Calculated properties

KCrP2S7 (C2) by r²SCAN and HSE06 => strongest IR peak position 593 cm-1, absolute infrared intensity of the most intense band 921 km/mol, IR intensity summed over all modes 3957 km/mol, maximum polar LO phonon wavenumber 628 cm-1